DFT results

1. antifluorite Rb2Se: HSE06 under pressure (with r²SCAN+rVV10's cells and pressures) dE_g/d(ln V) (HSE06) -2.10 eV, HSE06 volume deformation potential of the minimum direct band gap -3.37 eV